| formula | symmetry | case | method | remark | result |
|---|---|---|---|---|---|
| In–Ga–Zn–O glass (25.7 at.% In, 11 at.% Ga, 4.1 at.% Zn and 59.2 at.% O) | - | - | r2SCAN+rVV10 | a learned potential made the glass | electronic dielectric constant ε_el 4.26; ε_static 14.8 |
| Ba2SrWO6 | R-3 | - | DFT (PBEsol) | - | crystallographic density D_x 6.833 g/cm3; mean nearest-neighbour distance 2.127 Å; lattice constant a 6.108 Å; c-axis lattice parameter 14.49 Å; avg. NN distance at the W site (6 neighbors) 1.935 Å |
| SrGaAlSe4 | P4/nbm | - | r2SCAN meta-GGA | - | r²SCAN bandgap excluding SOC 2.27 eV |
| KCaBiF6 | P-6 | - | r2SCAN shifted to the HSE06 gap | - | n_∞ 1.65; ion-clamped dielectric constant 2.73; optical constant n at 589 nm 1.67; optical anisotropy Δn in the long-wavelength limit 0.016; birefringence (λ = 589 nm) 0.017; Abbe number (ν_d) 52 |
| ordered Rb0.5Na0.5ZnP | P-3m1 | substitutional barium on the rubidium site, defect formation energy minimized over growth conditions | r2SCAN with HSE06 band edges | further charges may be stable | defect formation enthalpy with the Fermi energy at midgap 0.51 eV |
| BaIn2Sn2 | I4/mmm | - | r2SCAN meta-GGA | - | EFG V_zz (Ba) -0.93 ×10²¹ V/m²; Ba-site field-gradient asymmetry parameter 0.00; abs(C_Q) for Ba 5.31 MHz; highest zero-field quadrupole resonance frequency of the Ba nuclei 2.66 MHz; EFG V_zz (In) -6.42 ×10²¹ V/m²; In-site field-gradient asymmetry parameter 0.00 |
| YSc4Mg5 | P4/mmm | - | r2SCAN meta-GGA | - | plasma energy 3.14 eV; rms Fermi velocity ⟨v_F²⟩^(1/2) 3.23 ×10⁵ m/s; ρ·λ 18.1 ×10⁻¹⁶ Ω m²; plasma frequency along the direction where it is lowest 2.90 eV; plasma frequency along the direction where it is highest 3.26 eV; product of bulk resistivity and mean free path (ρ_0λ) along the optimal axis 17.0 ×10⁻¹⁶ Ω m² |
| Tl2HgUBr8 | P2/m | - | r2SCAN+U | - | m_e* (DOS) 12 m_0; conduction band effective density of states N_c at 300 K 1.1e+21 cm^-3; CB1–CB2 separation within the CBM spin channel 0.30 eV; energy separation to the opposite-spin conduction band minimum 0.88 eV; effective mass (holes) 2.3 m_0; effective hole mass for density of states calculations 1.5 m_0 |
| La3PtGa5O14 | P321 | - | r2SCAN meta-GGA | - | highest frozen-ion linear electro-optic coefficient 0.69 pm/V |
| Ca2ZrS4 | Pbam | (010) slab, outermost layer S, subsurface Zr, from the bulk band edges | HSE06 hybrid DFT | - | VBM depth below vacuum 6.56 eV |
| Ta4W | R-3m | using the V4W cell parameters | r2SCAN+SOC | - | density of states within about 0.2 eV of the Fermi energy 0.779 states/eV per atom |
| sodalite-type Mg4P6N12S | - | substitutional lithium on the magnesium site | r2SCAN with HSE06 band edges | further charges may be stable | zero-phonon transition energy for electron capture by the q = 0 defect 4.88 eV; relaxation energy for electron capture in charge state 0 0.98 eV; mean phonon energy ħω for electron capture at q = 0 48 meV; lower bound on the electron–phonon coupling strength (Huang–Rhys S) for electron capture at defect charge 0 20.6; classical barrier for electron capture by multiphonon emission at a center of charge 0 3.88 eV; free-to-bound emission peak (radiative electron capture, initial q = 0) 3.90 eV |
| Ba3CoSn2O9 | P-3m1 | - | r2SCAN meta-GGA | - | Curie–Weiss temperature -261 K |
| SrNbO2N | Ima2 | electrons in the conduction band | HSE06+SOC | - | peak thermoelectric power factor per relaxation time at 300 K for a thermopower magnitude of 100 μV/K or more 3.2 ×10¹⁰ W/(m K² s); peak thermoelectric power factor per relaxation time at 600 K for a thermopower magnitude of 100 μV/K or more 16 ×10¹⁰ W/(m K² s) |
| Li4NbO4 | I4/m | (001) slab, outermost layer Li4NbO4, subsurface Li4NbO4 | r2SCAN meta-GGA | - | vertical relaxation of surface niobium (negative towards the centre of the slab) -0.04 Å; vertical relaxation of surface oxygen (negative towards the centre of the slab) 0.07 Å; vertical relaxation of surface lithium (negative towards the centre of the slab) 0.00 Å |
| Au5Sb | C2/m | - | r2SCAN meta-GGA | - | ratio of absorption cross-section to particle volume for a small sphere suspended in water at wavelengths of 400 to 700 nm 17 μm²/μm³; ratio of absorption cross-section to particle volume for a small sphere suspended in water at wavelengths of 700 to 1350 nm 3.6 μm²/μm³ |
| Cu4SnP10 | R3m | Sn vacancy, in the growth that favours it most | r2SCAN with HSE06 band edges | further charges may be stable | defect formation energy at the valence band maximum (q = 0) 3.19 eV; defect formation energy at the valence band maximum (q = -1) 3.21 eV; defect formation energy at the valence band maximum (q = -2) 3.30 eV |
| ordered Ga0.5Al0.5P | R3m | - | DFT (PBEsol) | - | formation energy from the elements -0.49 eV per atom |
| Mg3Nb6O11 | P-3m1 | oxygen vacancy, defect at 2d (1/3, 2/3, 0.81), optimal synthesis conditions for its formation | r2SCAN with HSE06 band edges | - | defect formation energy at the valence band maximum (q = 0) 0.90 eV |
| La5InSe8 | I-4 | - | r2SCAN+rVV10 shifted to the HSE06 gap | - | theoretical absorption edge offset above E_g 0.59 eV; direct-transition absorption onset at α = 10 × 10⁴ cm⁻¹ 2.01 eV; α at 589 nm (direct transitions only) 8.9 per μm; ideal PCE at 0.5 μm absorber thickness (direct transitions only) 17.5 % |
| RhBO3 | P6_3/m | - | r2SCAN, Reuss's bound at 300 K | - | Reuss bulk modulus K_R at 300 K (r2SCAN) 99.7 GPa |
| Ba6Bi4O | P4/mnc | - | r2SCAN+rVV10 | - | E_hull 102 meV atom⁻¹; cohesive energy per atom 3.80 eV per atom; crystallographic density D_x 6.50 g/cm3; formation energy with SOC -1.401 eV per atom |
| RhZrTe2 | P21/c | - | r2SCAN+rVV10 | - | rhodium 4d density of states at the Fermi energy per eV per rhodium atom 1.10; zirconium 4d density of states at the Fermi energy per eV per zirconium atom 0.52; tellurium 5s density of states at the Fermi energy per eV per tellurium atom 0.016; tellurium 5p density of states at the Fermi energy per eV per tellurium atom 0.49 |
| hexagonal BN(0001)/hexagonal MoS2(0001) heterojunction | - | - | r2SCAN+rVV10 with HSE06 band edges | - | band offset VBM(film) − VBM(substrate) -0.550 eV; band offset CBM(film) − CBM(substrate) 3.52 eV |